Computed values

[r2SCAN] TbCuW2O8 (space group P-1, No. 2): n-type DOS effective mass = 4.8 m0, effective density of states at the conduction band edge at 300 K = 2.6e+20 cm⁻³, energy distance from the lowest conduction band to the next = 0.27 eV, effective mass (holes) = 15 m0, hole density-of-states effective mass = 15 m0, effective DOS Nv (T = 300 K) = 1.5e+21 cm⁻³